Computed values

DFT-r2SCAN predicts that Pr₂Ni₅B₄ (C2/m) has an elastic constant (C44) of 67.6 GPa, an elastic constant (C55) of 50.3 GPa, an elastic constant (C66) of 111 GPa, an elastic constant (C15) of 23.3 GPa, an elastic constant (C25) of -9.4 GPa and an elastic constant (C35) of 2.1 GPa.